First-principles data

When F2LaS2Y (space group P4mm) is calculated with r2SCAN (remark: signs depend on the cell's orientation), the piezoelectric constant d15 is 2.9 pC/N, the piezoelectric constant d31 is 1.3 pC/N and the piezoelectric constant d33 is -1.2 pC/N. We ran r2SCAN on strontium magnesium titanium nitride (SrMg3TiN4) (space group Cm) (remark: signs depend on the cell's orientation) and found that its piezoelectric constant d11 is -0.2 pC/N, its piezoelectric constant d12 is -0.6 pC/N, its piezoelectric constant d13 is 2.5 pC/N, its piezoelectric constant d15 is -0.6 pC/N, its piezoelectric constant d24 is -1.9 pC/N and its piezoelectric constant d26 is 2.1 pC/N.